Simulation summary

Crystal, Space group, Theory, Result
Cr3RuRh4, I4/mmm, r2SCAN, cohesive energy 4.94 eV/atom; states at Fermi level 0.75 per eV per atom; unenhanced Sommerfeld coefficient 14.16 mJ/(mol K²); density 10.21 g/cm³
La3Ni2Rh2Ge4, Immm, r2SCAN, energy above hull 28 meV/atom; cohesive energy 5.16 eV/atom; states at Fermi level 0.63 per eV per atom; unenhanced Sommerfeld coefficient 16.4 mJ/(mol K²); density 7.80 g/cm³
Mn3FeRh12, P4/mmm, r2SCAN, energy above hull 18 meV/atom; cohesive energy 5.17 eV/atom; states at Fermi level 0.95 per eV per atom; unenhanced Sommerfeld coefficient 35.8 mJ/(mol K²); density 11.06 g/cm³
LaNiIn4, Cmcm, r2SCAN, isochoric heat capacity (50 K) 73.2 J/(mol K); isochoric heat capacity (100 K) 119.4 J/(mol K); isochoric heat capacity (200 K) 141.0 J/(mol K); isochoric heat capacity (298 K) 145.8 J/(mol K); isochoric heat capacity (600 K) 148.8 J/(mol K); isochoric heat capacity (1000 K) 149.4 J/(mol K)
Nb2As, Pmma, r2SCAN, energy above hull 5 meV/atom; cohesive energy 5.88 eV/atom; states at Fermi level 0.43 per eV per atom; unenhanced Sommerfeld coefficient 3.03 mJ/(mol K²); density 8.41 g/cm³
HfTaCo2H6, Amm2, r2SCAN, energy above hull 14 meV/atom; cohesive energy 4.01 eV/atom; states at Fermi level 0.23 per eV per atom; unenhanced Sommerfeld coefficient 5.5 mJ/(mol K²); density 10.96 g/cm³; formation energy with spin-orbit coupling -0.234 eV/atom
Sr2Pt4ZnIn3, P-4m2, r2SCAN, energy above hull 62 meV/atom; cohesive energy 4.26 eV/atom; states at Fermi level 0.42 per eV per atom; unenhanced Sommerfeld coefficient 10.0 mJ/(mol K²); density 10.01 g/cm³; formation energy with spin-orbit coupling -0.721 eV/atom
VWNi6, Pmm2, r2SCAN, energy above hull 1 meV/atom; cohesive energy 5.21 eV/atom; states at Fermi level 0.66 per eV per atom; unenhanced Sommerfeld coefficient 12.40 mJ/(mol K²); density 10.84 g/cm³; formation energy with spin-orbit coupling -0.142 eV/atom